compound  symmetry  case  method  remark  result
HgCoC4N4Se4  I-4  boron-on-carbon substitution, 25% B  r²SCAN+rVV10  doubtful: it relaxed to a cell whose proportions differ from the given one's by over 8%  net spin magnetisation per cell 4 μB; maximum spin magnetic moment on a single atom 2.623 μB
YbCu2  P63/mmc  manganese-on-copper substitution (site 1 of 2), 1 in 24  r²SCAN+rVV10  -  net spin magnetisation per cell 4.283 μB; maximum spin magnetic moment on a single atom 3.748 μB
rock-salt SrO  Fm-3m  Rb substituting for Sr, 1 in 16  GGA-PBEsol  -  net spin magnetisation per cell 1 μB; maximum spin magnetic moment on a single atom 0.144 μB
Ba3SiO5  I4/mcm  Na substituting for Ba (10-fold site), 1 in 12  r²SCAN  -  net spin magnetisation per cell 1 μB; maximum spin magnetic moment on a single atom 0.248 μB
ordered CdSe0.5Te0.5  I-42d  bismuth-on-tellurium substitution, 1 in 8  LMBJ  doubtful  net spin magnetisation per cell 1 μB
Sr-åkermanite (distrontium magnesium disilicate)  -  rubidium-on-strontium substitution, 1 in 8  r²SCAN+rVV10  -  net spin magnetisation per cell 1 μB; maximum spin magnetic moment on a single atom 0.103 μB
Mn3B2O6  Pnnm  nitrogen-on-oxygen substitution (site 2 of 2), 1 in 24  r²SCAN  not the ground state  net spin magnetisation per cell 59 μB; maximum spin magnetic moment on a single atom 4.408 μB
V2MnBr6  C2/m  neutral Br vacancy (next to 1 Mn and 2 V), 27-atom cell  r²SCAN  not the ground state  net spin magnetisation per cell 34 μB; maximum spin magnetic moment on a single atom 4.635 μB
Hf2FeIn  P4/mmm  cobalt-on-iron substitution, 25% Co  MS-PBEl  doubtful  net spin magnetisation per cell 2.033 μB
ferroelectric orthorhombic zirconium(IV) oxide  -  indium-on-zirconium substitution, 1 in 8  WC  -  net spin magnetisation per cell 0.998 μB
2H-BaNiO3  P63/mmc  Nb substituting for Ni, 1 in 6  PBEsol+U  -  net spin magnetisation per cell 1 μB; maximum spin magnetic moment on a single atom 0.706 μB
Cs2SCl4Br2  I4/mmm  selenium-on-bromine substitution, 1 in 8  N12  -  net spin magnetisation per cell 1.001 μB; maximum spin magnetic moment on a single atom 0.439 μB